compound & symmetry & system & observed & method & result \\
\hline
Tl2Cu2GeS4 & C2 & - & - & HSE06+D3 & theoretical least direct gap 1.63 eV; density 6.68 g/cm³; energy above competing phases 31 meV/atom \\
Rb2HgF4 & I4/mmm & - & - & HSE06 hybrid DFT & theoretical least direct gap 5.17 eV \\
TlCl$_3$ & C2/m & - & formation enthalpy -315.1 kJ/mol (monoclinic, 298 K) & r2SCAN meta-GGA & energy of formation -0.9 eV per atom \\
LiCoO2 & P6_3/mmc & - & - & r2SCAN+U & net moment 0.0 μB per atom \\
Mg$_2$Ni$_3$Be & P6$_3$/mmc & - & - & r2SCAN meta-GGA & density 5.26 g/cm³; cohesive energy 3.75 eV/atom; states at Fermi level 0.51 per eV per atom \\
TlF & P6$_3$/m & - & - & a fit to the RPA's screening (on r2SCAN's bands) & inverse range of the screening 1.16 Å⁻¹ \\
Heusler Li$_2$CaSn & - & - & - & r2SCAN meta-GGA & volume 21 Å³ per atom \\
GaBAs$_2$ & R3m & +3% strain applied along the [0001] axis & - & DFT (PBEsol) & volume 18 Å³ per atom \\